First-principles data

DFT (PBEsol) gives a (100) slab of orthorhombic TiVO4 (space group Pmma) (slab thickness = 5.7 Å) a work function φ of 4.6 eV.
N12 predicts that the (010) surface of ScZr7 (space group Immm) (9.8 Å film) has a work function φ of 3.2 eV.
DFT (PBEsol) predicts that a (001)-cut slab of CaMgS2 (roughly 8 angstroms thick, using the ordered phase's crystallographic axes, outermost magnesium atoms replaced by copper) has a work function φ of 4.8 eV.
r²SCAN+rVV10 predicts that a (100) slab of cubic CaAuBi (top layer half a plane of Au, then CaBi) has a work function φ of 3.6 eV.